- Ba2La2Cu2Fe2O11 (P4mm, #99): r2SCAN+U heat of formation -2.30 eV atom⁻¹